First-principles data

compound, space group, theory, lowest optical phonon frequency at Γ (imaginary shown as negative) [cm⁻¹]
Ti2CrIr2NiGa2, "P-4m2, tetragonal", PBEsol, 92.37